Calculated properties

With r²SCAN+U, we obtain for Fe4MgCu3O12 in Im-3, no. 204 a mean Bader charge (Cu) of 1.29 e, a mean Bader charge (Mg) of 1.80 e, a mean Bader charge (Fe) of 1.96 e and a mean Bader charge (O) of -1.13 e. With r2SCAN, we obtain for CoSbSe in P213, no. 198 a mean Bader charge (Co) of 0.14 e, a mean Bader charge (Sb) of 0.46 e and a mean Bader charge (Se) of -0.60 e. Calculations on Fe2CrO5 in Cmcm with r²SCAN+U yield a mean Bader charge (Fe) of 1.93 e, a mean Bader charge (Cr) of 2.10 e and a mean Bader charge (O) of -1.19 e. With r2SCAN, we obtain for In2AgHf in P4/mmm, no. 123 a mean Bader charge (Hf) of 1.29 e, a mean Bader charge (Ag) of -0.64 e and a mean Bader charge (In) of -0.32 e.